| crystal | symmetry | method | result |
|---|---|---|---|
| CuMg2V2O8 | No. 14 | r2SCAN | pressure shift rate of the highest-frequency vibrational mode 1.8 cm-1/GPa; Grueneisen coefficient of the highest-lying vibrational mode 0.20; min. Grüneisen γ (modes ≥ 50 cm-1) -0.2; K 108 GPa |
| Ca4As2BrI | No. 166 | r2SCAN | density ρ 3.604 g/cm^3; average nearest-neighbor distance 3.010 angstrom; a 4.355 angstrom; c 43.52 angstrom; mean bond length between the As site and its 6 nearest neighbours 2.906 angstrom |